DFT results

* CdAlAsS (Pca21): r2SCAN conventional cell volume (Z = 4) 381.6 Å³
* 3C-silicon carbide: Tersoff (force field) volume of the conventional unit cell (8 atoms) 82.84 Å³
* CuIr4Pt3 (Fmm2): PET-OMat-S (machine-learned potential) volume of the conventional unit cell (32 atoms) 469.7 Å³
* ErS3Sc (Pnma): r2SCAN conventional cell volume (20 atoms) 419.2 Å³, volume per atom 20.96 Å³
* Ag3CrO4Cl (P4/nmm): r2SCAN unit cell volume (18 atoms) 284.9 Å³
* TaW4Ru4 (I4/mmm): PBEsol unit cell volume 272.4 Å³, number of formula units Z 2
* AgO8PtS2 (C2/m): r2SCAN unit cell volume (Z = 2) 315.4 Å³
* As2Ga4PSb (I-42m): r2SCAN unit cell volume 375.3 Å³, number of formula units Z 2
* Cu2O6W (P-1): r2SCAN conventional cell volume (Z = 2) 216.7 Å³
* CNTi2 (R-3m): GFN1-xTB (tight binding) conventional cell volume (hexagonal axes, Z = 3) 114.3 Å³
* AsGa2Sb (Pmm2): PBEsol volume of the unit cell 306.4 Å³, number of atoms in the cell 12
* GeMg2Sb4Si (I-4): LDA conventional cell volume 476.9 Å³, number of formula units Z 2
* Al2CoFe (I4/mmm): PBEsol unit-cell volume (Z = 2) 90.68 Å³
* Sc2AuIn (P4/mmm): r2SCAN unit cell volume 83.64 Å³, number of atoms in the cell 4
* Cl4ErLi (P2/c): r2SCAN+rVV10 unit cell volume (12 atoms) 281.8 Å³
* Br2IPbTl (Cmc2_1): r2SCAN conventional cell volume (20 atoms) 749.3 Å³